Calculated properties

Task: estimate the r²SCAN result for the Fe-Ni-Zn compound Fe2Ni3Zn in #65.
Answer: formation energy -0.09 eV atom⁻¹